Calculated properties

PBEsol+DMFT predicts that ordered Zr$_{0.5}$Ti$_{0.5}$Ir$_3$ (Fm$\bar{3}$m) (+0.8% uniaxial strain parallel to [001]) has a linear specific heat coefficient γ of 6.284 mJ/(mol K²).
PBEsol+DMFT predicts that RhGdP (I4$_1$md) has a linear specific heat coefficient γ of 3.132 mJ/(mol K²).